Calculations on intermetallic MnPd$_9$Sn$_2$ (P4/mmm, tetragonal) with r²SCAN yield a N(E$_F$) of 0.58 per eV per atom.
With r²SCAN, we obtain for TiCo6Al (P4/mmm) a N(E$_F$) of 0.47 per eV per atom.
With r²SCAN, we obtain for intermetallic La$_2$RhPt$_3$Ga$_4$ (P$\bar{4}$m2, tetragonal) a N(E$_F$) of 0.63 per eV per atom.
Calculations on intermetallic HfTa$_2$Nb (Immm, orthorhombic) with r²SCAN yield a N(E$_F$) of 1.40 per eV per atom.
With r²SCAN, we obtain for intermetallic CaRhIn$_5$ (P4/mmm, tetragonal) a N(E$_F$) of 0.33 per eV per atom.
With r²SCAN, we obtain for RhPd5In6 (Cmmm) a N(E$_F$) of 0.36 per eV per atom.
Calculations on Ti$_2$Ru$_5$GeB$_2$ (P4/mbm, tetragonal) with r²SCAN yield a N(E$_F$) of 0.44 per eV per atom.
Calculations on La$_8$SnSb$_3$Te$_4$ (R$\bar{3}$m, rhombohedral) with r²SCAN+rVV10 yield a N(E$_F$) of 0.42 per eV per atom.
With r²SCAN+U+rVV10, we obtain for cesium copper chloride (CsCu$_4$Cl$_7$) (Pmn2$_1$, orthorhombic) a N(E$_F$) of 0.14 per eV per atom.
Calculations on intermetallic CoRh$_6$Pt$_2$ (C2/m, monoclinic) with r²SCAN yield a N(E$_F$) of 1.24 per eV per atom.
Calculations on strontium nickel arsenide (Sr$_3$NiAs$_2$) (Pnma, orthorhombic) with r²SCAN+rVV10 yield a N(E$_F$) of 0.077 per eV per atom.
With r²SCAN, we obtain for intermetallic Cu$_3$Ga (Pm$\bar{3}$m, cubic) a N(E$_F$) of 0.28 per eV per atom.
With r²SCAN, we obtain for intermetallic Mg$_4$Pt$_2$Au (R$\bar{3}$m, rhombohedral) a N(E$_F$) of 0.36 per eV per atom.
Calculations on intermetallic Mg$_8$Au$_6$Al (R$\bar{3}$, rhombohedral) with r²SCAN yield a N(E$_F$) of 0.35 per eV per atom.
With r²SCAN+U, we obtain for potassium silver chromium fluoride (K$_3$Ag$_2$CrF$_9$) (P$\bar{3}$m1, trigonal) a N(E$_F$) of 0.19 per eV per atom.
With r²SCAN, we obtain for intermetallic Ta$_3$VRu$_2$ (Cmmm, orthorhombic) a N(E$_F$) of 0.45 per eV per atom.
Calculations on Sc6As2S (C2/m) with r²SCAN yield a N(E$_F$) of 0.61 per eV per atom.
Calculations on LaRhGe2 (Cmcm) with r²SCAN yield a N(E$_F$) of 0.44 per eV per atom.
With r²SCAN, we obtain for intermetallic LaYRuPd (F$\bar{4}$3m, cubic) a N(E$_F$) of 0.57 per eV per atom.
With r²SCAN, we obtain for Ba2Au2Zn15 (R-3m) a N(E$_F$) of 0.40 per eV per atom.
Calculations on niobium molybdenum carbide (Nb$_2$Mo$_2$C$_3$) (C2/m, monoclinic) with r²SCAN yield a N(E$_F$) of 0.47 per eV per atom.
Calculations on Zr9Cu2P4 (P4/mbm) with r²SCAN yield a N(E$_F$) of 0.80 per eV per atom.
Calculations on HgH$_2$F$_3$ (P2$_1$/m, monoclinic) with r²SCAN+rVV10 yield a N(E$_F$) of 0.034 per eV per atom.
With r²SCAN, we obtain for intermetallic MgCoNiAl (F$\bar{4}$3m, cubic) a N(E$_F$) of 0.28 per eV per atom.
Calculations on intermetallic HfTiZn$_2$ (P4/mmm, tetragonal) with r²SCAN yield a N(E$_F$) of 0.24 per eV per atom.
Calculations on yttrium cobalt tin carbide (Y$_2$Co$_2$SnC) (Immm, orthorhombic) with r²SCAN yield a N(E$_F$) of 0.62 per eV per atom.
With r²SCAN, we obtain for calcium nickel boride (CaNi$_3$B$_2$) (P6$_4$22, hexagonal) a N(E$_F$) of 0.30 per eV per atom.
Calculations on calcium iridium zinc boride (CaIr$_2$Zn$_2$B) (P4/mmm, tetragonal) with r²SCAN yield a N(E$_F$) of 0.31 per eV per atom.
With r²SCAN, we obtain for barium magnesium platinum germanide (BaMgPtGe$_2$) (I$\bar{4}$m2, tetragonal) a N(E$_F$) of 0.35 per eV per atom.
Calculations on intermetallic SmZn (Pm$\bar{3}$m, cubic) with r²SCAN yield a N(E$_F$) of 1.10 per eV per atom.
With r²SCAN, we obtain for La2Pd4PtGe3 (P-4m2) a N(E$_F$) of 0.55 per eV per atom.
With r²SCAN, we obtain for Rh2Ir2Cu (P-3m1) a N(E$_F$) of 1.36 per eV per atom.